Computed values

1. monoclinic Na5NpO6 (C2/m): r2SCAN conventional cell volume (Z = 2) 307.9 Å³, volume per atom 12.83 Å³
2. monoclinic GeHfIn4O14Si2 (Cm): r2SCAN unit cell volume 571.3 Å³, number of formula units Z 2
3. tetragonal K3VO4 (tripotassium vanadate) (I-42m): LDA conventional cell volume (Z = 2) 297.8 Å³
4. monoclinic BaCO3·H2O (P21/m): r2SCAN+rVV10 cell volume V 197.3 Å³, number of formula units Z 2